Calculated properties

r²SCAN gives Zr<sub>5</sub>Si<sub>3</sub>N in P6<sub>3</sub>/mcm, hexagonal a superconducting gap Δ of 0.081 meV, a London penetration length of 90 nm, a ξ of 670 nm, a phonon-enhanced Sommerfeld coefficient of 9.9 mJ/(K² mol of formula units), a DOS at E<sub>F</sub> summed over both spin channels of 0.32 per eV per atom and a plasma frequency of 2.7 eV.